Computed values

Q: What does DFT-r2SCAN give for Ba2Sr2Ca [Immm]?
A: The mean Bader charge (Ba) is 0.21 e, the mean Bader charge (Sr) is -0.03 e and the mean Bader charge (Ca) is -0.37 e.

Q: What does r2SCAN+rVV10 give for the 189Os Mössbauer spectrum of OsOF5 [No. 33]?
A: The isomer shift against a source of ¹⁸⁹Ir (Os) is -1.81 mm/s.

Q: What does DFT-r2SCAN give for LaAg(CO3)2 [C2/c]?
A: The formation energy is -1.94 eV/atom.

Q: What does DFT-r2SCAN give for Ta3Mo2Ir [P4/mmm]?
A: The nearest neighbours (Ta–Mo) is 2.74 Å and the nearest neighbours (Ta–Ir) is 2.79 Å.

Task: estimate the DFT-r2SCAN result for Be on Al's site next to C on As's site in zinc-blende AlAs [F-43m].
Answer: transition level above valence band (-1/-2) 0.32 eV

Q: What does DFT-r2SCAN give for Eu2As6O11 [P1]?
A: The nearest neighbours (As–O) is 1.68 Å and the nearest neighbours (Eu–O) is 2.46 Å.

Task: estimate the PET-OMAD-S (machine-learned potential) result for Ti2GaSb3 [P-4m2].
Answer: lowest optical phonon at the zone centre (negative if imaginary) 84.59 cm⁻¹

Task: estimate the evGW0 result for CdC4N2H4Cl2 [No. 12].
Answer: computed band gap 5.67 eV

Q: What does DFT-r2SCAN give for CaLa7Sc8O24 [No. 6] (remark: metallic, and in good metals electrons carry most of the heat)?
A: The bulk over shear modulus is 2.11, the longitudinal sound speed is 6.95 km/s, the transverse sound speed is 3.74 km/s, the mean sound speed is 4.18 km/s, the Debye temperature is 526 K and the minimum lattice thermal conductivity is 1.4 W/(m K).

Q: What does DFT-r2SCAN give for Li23PdTe12 [No. 25]?
A: The volume is 22.8 Å³/atom.

Task: estimate the DFT-r2SCAN result for Cs2LiAgF6 [No. 164].
Answer: computed band gap 1.46 eV

Task: estimate the DFT-r2SCAN result for BePt2S3 [No. 119].
Answer: formation energy -0.73 eV/atom